According to r2SCAN, Mn3CoP [P4mm] has a density of 4.90 g/cm³ and a cohesive energy of 3.46 eV/atom. When K2TiO3 (Cmcm) is measured, the density is 3.1 g/cm³. According to r²SCAN+rVV10, K2TiO3 [Cmcm] has a density of 3.09 g/cm³, an energy above competing phases of -61 meV/atom and a cohesive energy of 5.25 eV/atom. According to r²SCAN+rVV10, amorphous Zn36Sn31In20W13 oxide (remark: a learned potential made the glass) has a density of 6.53 g/cm³. According to r²SCAN+rVV10, KB$_{18}$N$_{18}$(N$_3$) [Pm] has a density of 2.14 g/cm³, an energy above competing phases of 21 meV/atom and a cohesive energy of 6.65 eV/atom. According to r2SCAN, La$_2$Pt$_3$CuP$_4$ [P$\bar{4}$m2] has a density of 9.80 g/cm³. According to r2SCAN, CuInSb [P3m1] has a density of 7.343 g/cm³, a mean distance to the nearest neighbour of 2.662 Å, a lattice constant a of 4.214 Å, a lattice constant c of 4.414 Å and a mean distance from the Cu site to its 6 nearest neighbours of 2.692 Å. According to r2SCAN, Ti$_2$GeWN$_6$ [P2$_1$/c] has a density of 5.93 g/cm³, a cohesive energy of 5.96 eV/atom and a states at Fermi level of 0.12 per eV per atom. At the r2SCAN level, CsKAl2Pb2 [P4mm] shows a density of 5.077 g/cm³, a mean distance to the nearest neighbour of 3.149 Å, a lattice constant a of 4.698 Å, a lattice constant c of 9.490 Å and a mean distance from the Al site to its 4 nearest neighbours of 2.923 Å. According to r²SCAN+rVV10, MgRhBi [I4/mmm] has a density of 9.11 g/cm³, an energy above competing phases of -38 meV/atom, a cohesive energy of 3.80 eV/atom and a states at Fermi level of 0.30 per eV per atom. At the r2SCAN level, Zr$_2$Ti$_2$In$_3$ [Cmmm] shows a density of 7.15 g/cm³. At the r²SCAN+U level, CrO(PO$_4$) [Ama2] shows a density of 2.54 g/cm³ and an energy above competing phases of 79 meV/atom. At the LDA level, Zr2GeAsSeS [P-4m2] shows a density of 6.86 g/cm³, an energy above competing phases of 35 meV/atom and a states at Fermi level of 0.27 per eV per atom. According to r2SCAN, La$_2$ScInN [P4/mmm] has a density of 6.182 g/cm³, a mean distance to the nearest neighbour of 2.626 Å, a lattice constant a of 5.190 Å, a lattice constant c of 4.503 Å and a mean distance from the La site to its 2 nearest neighbours of 2.595 Å. According to r²SCAN+U, K$_2$Cu$_3$Ge$_5$O$_{14}$ [P$\bar{1}$] has a density of 4.37 g/cm³ and an energy above competing phases of 16 meV/atom. At the r²SCAN+rVV10 level, AuSb [Fm$\bar{3}$m] shows a density of 11.62 g/cm³, an energy above competing phases of 32 meV/atom, a cohesive energy of 3.31 eV/atom and a states at Fermi level of 0.46 per eV per atom. At the r2SCAN level, Li$_2$CdGeTe$_4$ [I$\bar{4}$2m] shows a density of 4.72 g/cm³, an energy above competing phases of 6 meV/atom and a cohesive energy of 2.76 eV/atom.